Calculated properties

| formula | space group | method | remark | result |
|---|---|---|---|---|
| Ni5In3 | Cmmm | r²SCAN | - | unit-cell volume (16 atoms) 223.2 Å³; volume per atom 13.95 Å³ |
| In3GaS2Te4 | P1 | GGA-PBEsol | - | unit-cell volume (10 atoms) 315.1 Å³ |
| BaSrAuP | F-43m | r2SCAN+rVV10 | - | unit-cell volume 450.2 Å³; number of atoms in the cell 16; volume per atom 28.14 Å³ |
| GePbC | P-3m1 | r2SCAN+rVV10 | - | unit-cell volume 120.9 Å³; number of atoms in the cell 6 |
| GaAlP2S8 | P222 | r2SCAN+rVV10 | - | unit-cell volume 302.3 Å³; number of formula units Z 1 |
| BaNi2Ge2O7 | I4/mmm | SevenNet-0 (machine-learned potential) | not the ground state | unit-cell volume 271.3 Å³; number of atoms in the cell 24 |
| Sc2CoAl8 | P4/mmm | GGA-PBEsol | - | unit-cell volume 178.4 Å³; number of atoms in the cell 11 |
| Au9CuAg2 | Cmmm | GGA-PBEsol | - | unit-cell volume 396.1 Å³; number of formula units Z 2; volume per atom 16.50 Å³ |
| MgZn3O4 | P3m1 | r²SCAN | - | unit-cell volume 94.88 Å³; number of atoms in the cell 8; volume per atom 11.86 Å³ |
| KFeS2 | C2/c | r²SCAN | - | unit-cell volume (16 atoms) 400.2 Å³ |
| Sn2GeS6 | P-31m | r2SCAN+rVV10 | - | unit-cell volume 199.0 Å³; number of atoms in the cell 9; volume per atom 22.11 Å³ |
| BaWO4 | P21/m | PET-OMAD-S (machine-learned potential) | - | unit-cell volume 174.8 Å³; number of atoms in the cell 12 |
| Ba2MgMoO6 | Fm-3m | r²SCAN | - | unit-cell volume 531.2 Å³; number of formula units Z 4; volume per atom 13.28 Å³ |
| orthorhombic PrScO3 | - | revPBE | - | unit-cell volume (Z = 4) 272.8 Å³ |
| Cs2Pt3O8 | C2/m | r²SCAN | - | unit-cell volume 449.0 Å³; number of formula units Z 2 |
| Cd3O2Se | Cmcm | r2SCAN+rVV10 | - | unit-cell volume (Z = 4) 416.2 Å³ |